First-principles data

MACE-MPA-0 (machine-learned potential) run on Sc2TiAlO6 (P4/mmm, no. 123) finished: volume of the conventional unit cell (Z = 1) = 107.1 Å³, volume per atom = 10.71 Å³